Computed values

Formula	Symmetry	System	Theory	κL along a in a single 100 nm grain [W/m-K]	b-axis lattice thermal conductivity of a single 100 nm grain [W/m-K]	c-axis κph within one 100 nm crystallite [W/m-K]
MgFeCr4O8	Cm, monoclinic	temp. 600 K	r2SCAN+U	5.4	5.6	5.5
PbB2O3F2	P31m	at 600 K	r²SCAN	4.6	4.6	1.2
lithium manganate(V)	Pmn2_1, orthorhombic	temp. 600 K	r2SCAN+U	5.5	4.2	6.7
AuIrS2	P63/mmc	at 600 K	r²SCAN	9.3	9.3	10
Bi3ScS6	P2_1/m, monoclinic	temp. 300 K	r2SCAN+rVV10	0.49	1.2	0.63
CeCr(BO3)2	R-3, rhombohedral	temp. 600 K	r2SCAN+U	3.3	3.3	1.9
SrMoO4	Cmcm	at 300 K	r²SCAN	3.5	3.0	2.2
Mn2ZrSnO6	R3, rhombohedral	temp. 600 K	r2SCAN+U	2.8	2.8	2.7